DFT results

double perovskite Cs$_2$NaBiCl$_6$
functional: SCAN
unit cell volume: 1266 Å³
number of formula units Z: 4

full-Heusler TiFe$_2$Sn
functional: PET-OMat-S (machine-learned potential)
unit cell volume (Z = 4): 220.8 Å³
volume per atom: 13.80 Å³

TiO2 in P3121
functional: Buckingham (force field)
unit cell volume (9 atoms): 192.6 Å³

tetragonal Hg-Zn compound HgZn in P4/mmm
functional: DFT (r2SCAN)
unit cell volume: 39.03 Å³
number of atoms in the cell: 2